First-principles data

CuSH [P-3m1]
functional: HSE06+D3
calculated least direct gap: 1.77 eV
density: 3.83 g/cm³
energy above competing phases: 80 meV/atom